{"formula": "KHgSb", "sg": "P6_3/mmc, no. 194", "xc": "r2SCAN + spin-orbit coupling", "remark": "The undoped crystal's own electrons and holes change the coefficient by 10 μV/K or more up to 10¹⁸ per cm³ at 300 K, up to 10²⁰ at 600 K and up to 10²⁰ at 900 K, and the second set's often at heavier doping and lower temperature too. Those values, of which some even have their sign reversed, hang on the gap, and on giving electrons and holes the same relaxation time. r2SCAN usually makes a gap too narrow. HSE06 gives these bands a gap of 0.29 eV", "undoped carriers of each sign (300 K) [per cm³]": 5.6e+17, "undoped carriers of each sign (600 K) [per cm³]": 6.8e+18, "undoped carriers of each sign (900 K) [per cm³]": 2e+19}
{"formula": "Ti5In2Sb", "sg": "I4/mmm, no. 139", "xc": "r2SCAN", "volume [Å³ per atom]": 18.3}
{"formula": "CuGaTeSe", "sg": "Cc, no. 9", "case": "Fe atom occupying a Cu lattice site (Fe_{Cu}), at the chemical potential limit most favorable to the defect", "xc": "r2SCAN+rVV10 with HSE06 band edges", "formation energy with Fermi level in mid gap [eV]": 0.68}
{"formula": "YNb3S6", "sg": "P6_3/mcm, no. 193", "case": "hole-type charge carriers", "xc": "HSE06 + spin-orbit coupling", "Seebeck coefficient at 900 K (doping 1e+18 per cm³) [μV/K]": 421, "Seebeck coefficient at 900 K (doping 1e+19 per cm³) [μV/K]": 399, "Seebeck coefficient at 900 K (doping 1e+20 per cm³) [μV/K]": 222, "Seebeck coefficient at 900 K (doping 1e+21 per cm³) [μV/K]": 101}